{"formula": "anti-K2NiF4-type Ca4Bi2O", "xc": "r²SCAN+rVV10", "second-order elastic constant C11 [GPa]": 106, "second-order elastic constant C12 [GPa]": 25.7, "second-order elastic constant C13 [GPa]": 26.9, "second-order elastic constant C33 [GPa]": 91.1, "second-order elastic constant C44 [GPa]": 28.4, "second-order elastic constant C66 [GPa]": 45.7}
{"formula": "ScZr2PdCu2Al3", "sg": "Amm2", "xc": "r2SCAN meta-GGA", "second-order elastic constant C11 [GPa]": 175, "second-order elastic constant C12 [GPa]": 107, "second-order elastic constant C13 [GPa]": 98.9, "second-order elastic constant C22 [GPa]": 192, "second-order elastic constant C23 [GPa]": 81.3, "second-order elastic constant C33 [GPa]": 200}
{"formula": "HfPdCuAl", "sg": "F-43m", "xc": "r2SCAN meta-GGA", "second-order elastic constant C11 [GPa]": 189, "second-order elastic constant C12 [GPa]": 145, "second-order elastic constant C44 [GPa]": 64.8}
{"formula": "Ba2PdPt3", "sg": "R-3m", "xc": "r2SCAN meta-GGA", "second-order elastic constant C11 [GPa]": 170, "second-order elastic constant C12 [GPa]": 82.9, "second-order elastic constant C13 [GPa]": 75.8, "second-order elastic constant C33 [GPa]": 153, "second-order elastic constant C44 [GPa]": 32.5, "second-order elastic constant C14 [GPa]": 6.0}
{"formula": "Fe9Al15O32", "sg": "C2", "xc": "r²SCAN+U", "second-order elastic constant C44 [GPa]": 75.6, "second-order elastic constant C55 [GPa]": 71.9, "second-order elastic constant C66 [GPa]": 96.7, "second-order elastic constant C15 [GPa]": -37.9, "second-order elastic constant C25 [GPa]": 32.4, "second-order elastic constant C35 [GPa]": -2.1}
{"formula": "CaMnB2O5", "sg": "P21/c", "xc": "r²SCAN+U", "second-order elastic constant C11 [GPa]": 205, "second-order elastic constant C12 [GPa]": 70.8, "second-order elastic constant C13 [GPa]": 93.7, "second-order elastic constant C22 [GPa]": 153, "second-order elastic constant C23 [GPa]": 61.7, "second-order elastic constant C33 [GPa]": 169}
{"formula": "BaB2O4", "sg": "Pbcn", "xc": "r2SCAN meta-GGA", "second-order elastic constant C11 [GPa]": 161, "second-order elastic constant C12 [GPa]": 60.7, "second-order elastic constant C13 [GPa]": 49.6, "second-order elastic constant C22 [GPa]": 221, "second-order elastic constant C23 [GPa]": 30.8, "second-order elastic constant C33 [GPa]": 55.0}
{"formula": "Ti2AlB6", "sg": "P6/mmm", "xc": "r2SCAN meta-GGA", "second-order elastic constant C11 [GPa]": 627, "second-order elastic constant C12 [GPa]": 99.4, "second-order elastic constant C13 [GPa]": 78.3, "second-order elastic constant C33 [GPa]": 450, "second-order elastic constant C44 [GPa]": 193}
{"formula": "Na5Dy4Si4O16F", "sg": "I-4", "xc": "r2SCAN meta-GGA", "second-order elastic constant C16 [GPa]": -6.9}
{"formula": "MgTi2VO6", "sg": "R3", "xc": "r²SCAN+U and HSE06", "second-order elastic constant C15 [GPa]": 3.9}
{"formula": "C3H10I3NO3Pb", "sg": "C2", "xc": "r²SCAN+rVV10", "second-order elastic constant C46 [GPa]": -0.9}
{"formula": "SrAu4In2Al", "sg": "R-3m", "xc": "r2SCAN meta-GGA", "second-order elastic constant C11 [GPa]": 109, "second-order elastic constant C12 [GPa]": 72.0, "second-order elastic constant C13 [GPa]": 41.4, "second-order elastic constant C33 [GPa]": 72.3, "second-order elastic constant C44 [GPa]": 6.9, "second-order elastic constant C14 [GPa]": -4.1}
{"formula": "RbTbZnTe3", "sg": "Cmcm", "xc": "r²SCAN+rVV10", "second-order elastic constant C11 [GPa]": 60.4, "second-order elastic constant C12 [GPa]": 14.2, "second-order elastic constant C13 [GPa]": 9.4, "second-order elastic constant C22 [GPa]": 28.0, "second-order elastic constant C23 [GPa]": 10.1, "second-order elastic constant C33 [GPa]": 69.7}
{"formula": "CuCr2S4", "sg": "Fd-3m", "xc": "r2SCAN meta-GGA", "second-order elastic constant C11 [GPa]": 149, "second-order elastic constant C12 [GPa]": 71.7, "second-order elastic constant C44 [GPa]": 44.9}
{"formula": "ZnAlBS4", "sg": "I-4", "xc": "r2SCAN meta-GGA", "second-order elastic constant C16 [GPa]": -0.8}
{"formula": "BaAg2AlS4", "sg": "I222", "xc": "r2SCAN meta-GGA", "second-order elastic constant C44 [GPa]": 20.4, "second-order elastic constant C55 [GPa]": 17.5, "second-order elastic constant C66 [GPa]": 27.2}
{"formula": "Ba2PdPt2", "sg": "Immm", "xc": "r2SCAN meta-GGA", "second-order elastic constant C11 [GPa]": 127, "second-order elastic constant C12 [GPa]": 68.9, "second-order elastic constant C13 [GPa]": 42.0, "second-order elastic constant C22 [GPa]": 135, "second-order elastic constant C23 [GPa]": 47.5, "second-order elastic constant C33 [GPa]": 100}
{"formula": "Ba6IrAg2", "sg": "P21/c", "xc": "r2SCAN meta-GGA", "second-order elastic constant C46 [GPa]": -0.2}
{"formula": "Ca2Ru3B5", "sg": "C2", "xc": "r2SCAN meta-GGA", "second-order elastic constant C11 [GPa]": 221, "second-order elastic constant C12 [GPa]": 65.4, "second-order elastic constant C13 [GPa]": 92.4, "second-order elastic constant C22 [GPa]": 339, "second-order elastic constant C23 [GPa]": 109, "second-order elastic constant C33 [GPa]": 319}
{"formula": "Ca2BiPtO6", "sg": "P21/c", "xc": "r2SCAN meta-GGA", "second-order elastic constant C44 [GPa]": 58.4, "second-order elastic constant C55 [GPa]": 36.9, "second-order elastic constant C66 [GPa]": 74.1, "second-order elastic constant C15 [GPa]": -4.7, "second-order elastic constant C25 [GPa]": 10.2, "second-order elastic constant C35 [GPa]": -1.0}
{"formula": "CuAsSe", "sg": "Pnma", "xc": "r2SCAN meta-GGA", "second-order elastic constant C11 [GPa]": 123, "second-order elastic constant C12 [GPa]": 42.4, "second-order elastic constant C13 [GPa]": 51.6, "second-order elastic constant C22 [GPa]": 93.6, "second-order elastic constant C23 [GPa]": 60.1, "second-order elastic constant C33 [GPa]": 92.6}
{"formula": "Cu2HgSnTe2Se2", "sg": "C2", "xc": "r²SCAN+rVV10", "second-order elastic constant C44 [GPa]": 28.4, "second-order elastic constant C55 [GPa]": 18.4, "second-order elastic constant C66 [GPa]": 29.2, "second-order elastic constant C15 [GPa]": -8.5, "second-order elastic constant C25 [GPa]": 0.5, "second-order elastic constant C35 [GPa]": 7.4}
{"formula": "TiVB4", "sg": "Immm", "xc": "r2SCAN meta-GGA", "second-order elastic constant C11 [GPa]": 698, "second-order elastic constant C12 [GPa]": 91.9, "second-order elastic constant C13 [GPa]": 115, "second-order elastic constant C22 [GPa]": 697, "second-order elastic constant C23 [GPa]": 118, "second-order elastic constant C33 [GPa]": 479}
{"formula": "enargite-type Cu3PSe4", "xc": "r2SCAN meta-GGA", "second-order elastic constant C44 [GPa]": 26.9, "second-order elastic constant C55 [GPa]": 27.1, "second-order elastic constant C66 [GPa]": 29.6}
{"formula": "CsGd2Ag3Te5", "sg": "Cmcm", "xc": "r²SCAN+rVV10", "second-order elastic constant C44 [GPa]": 20.5, "second-order elastic constant C55 [GPa]": 18.4, "second-order elastic constant C66 [GPa]": 17.9}
{"formula": "α-Sr2V2O7", "sg": "P-1", "xc": "r2SCAN meta-GGA", "second-order elastic constant C24 [GPa]": -3.6, "second-order elastic constant C25 [GPa]": -3.8, "second-order elastic constant C26 [GPa]": 0.9, "second-order elastic constant C34 [GPa]": -11.5, "second-order elastic constant C35 [GPa]": -9.0, "second-order elastic constant C36 [GPa]": -3.9}
{"formula": "Sc2Ni3", "sg": "Cmce", "xc": "r2SCAN meta-GGA", "second-order elastic constant C44 [GPa]": 33.8, "second-order elastic constant C55 [GPa]": 71.1, "second-order elastic constant C66 [GPa]": 20.5}
{"formula": "CoAsS", "sg": "Pca21", "xc": "r2SCAN meta-GGA", "second-order elastic constant C11 [GPa]": 344, "second-order elastic constant C12 [GPa]": 41.0, "second-order elastic constant C13 [GPa]": 44.0, "second-order elastic constant C22 [GPa]": 349, "second-order elastic constant C23 [GPa]": 40.8, "second-order elastic constant C33 [GPa]": 344}
{"formula": "Y2CoB10", "sg": "Pbam", "xc": "r2SCAN meta-GGA", "second-order elastic constant C11 [GPa]": 367, "second-order elastic constant C12 [GPa]": 162, "second-order elastic constant C13 [GPa]": 49.0, "second-order elastic constant C22 [GPa]": 378, "second-order elastic constant C23 [GPa]": 44.5, "second-order elastic constant C33 [GPa]": 493}
{"formula": "Y3Ga4Ge2", "sg": "C2/m", "xc": "r2SCAN meta-GGA", "second-order elastic constant C46 [GPa]": -5.4}
{"formula": "V3Ir5", "sg": "Cmmm", "xc": "r2SCAN meta-GGA", "second-order elastic constant C44 [GPa]": 261, "second-order elastic constant C55 [GPa]": 210, "second-order elastic constant C66 [GPa]": 214}
{"formula": "Na3AmF8", "sg": "I4/mmm", "xc": "r2SCAN meta-GGA", "second-order elastic constant C11 [GPa]": 102, "second-order elastic constant C12 [GPa]": 24.3, "second-order elastic constant C13 [GPa]": 24.4, "second-order elastic constant C33 [GPa]": 104, "second-order elastic constant C44 [GPa]": 16.4, "second-order elastic constant C66 [GPa]": 19.0}